Calculated properties

Within r2SCAN, YPd₇Au₄ (space group P1̄, #2) is found to have a total magnetic moment of 0.00 μB per formula unit.
Within r2SCAN+rVV10, AuTe₂Cl (space group Cmcm, #63) is found to have a total spin moment per formula unit of 0.00 μB.